Simulation summary

| compound | space group | measured | functional | result |
|---|---|---|---|---|
| UCo2Zn20 | Fd-3m | Sommerfeld coefficient = 350 mJ/(mol K²) | r2SCAN | E_above_hull 11 meV per atom; cohesive energy 2.03 eV per atom; D(E_F) 0.33 per eV per atom; unenhanced Sommerfeld coefficient γ 17.7 mJ/(mol K²); density 8.26 g/cm3; formation energy per atom including spin-orbit coupling -0.099 eV per atom |
| Ag2(NH3)4SO4 | P-42_1c, tetragonal | - | r²SCAN+rVV10 | constant-volume heat capacity (Cv, 50 K) 71 J/(mol K); constant-volume heat capacity (Cv, 100 K) 126 J/(mol K); constant-volume heat capacity (Cv, 200 K) 207 J/(mol K); constant-volume heat capacity (Cv, 298 K) 264 J/(mol K); constant-volume heat capacity (Cv, 600 K) 370 J/(mol K); constant-volume heat capacity (Cv, 1000 K) 444 J/(mol K) |
| Sc3Pd7 | C2/m, monoclinic | - | r2SCAN | E_above_hull 0.0 meV per atom; cohesive energy 4.98 eV per atom; D(E_F) 0.35 per eV per atom; unenhanced Sommerfeld coefficient γ 8.2 mJ/(mol K²); density 9.10 g/cm3 |
| CsCdMn2Br8 | P-3, trigonal | - | r²SCAN+U+rVV10 | E_above_hull 103 meV per atom; D(E_F) 0.70 per eV per atom; unenhanced Sommerfeld coefficient γ 19.9 mJ/(mol K²); density 4.38 g/cm3 |
| CaLaZn2 | Fm-3m, cubic | - | r2SCAN | E_above_hull 0.0 meV per atom; cohesive energy 2.56 eV per atom; D(E_F) 0.75 per eV per atom; unenhanced Sommerfeld coefficient γ 7.08 mJ/(mol K²); density 5.06 g/cm3 |
| Y2Rh6C | Fm-3m, cubic | - | r2SCAN | E_above_hull 0.0 meV per atom; cohesive energy 6.00 eV per atom; D(E_F) 0.68 per eV per atom; unenhanced Sommerfeld coefficient γ 14.49 mJ/(mol K²); density 9.95 g/cm3 |
| Mg14ZnMnO16 | Pmmm | - | r²SCAN+U | vibrational contribution to the entropy at 50 K 6 J/(mol K); vibrational contribution to the entropy at 100 K 54 J/(mol K); vibrational contribution to the entropy at 200 K 259 J/(mol K); vibrational contribution to the entropy at 298 K 467 J/(mol K); vibrational contribution to the entropy at 600 K 947 J/(mol K); vibrational contribution to the entropy at 1000 K 1334 J/(mol K) |
| NbIn2 | P4/mmm, tetragonal | - | PBEsol+DMFT | Sommerfeld parameter γ 2.730 mJ/(mol K²) |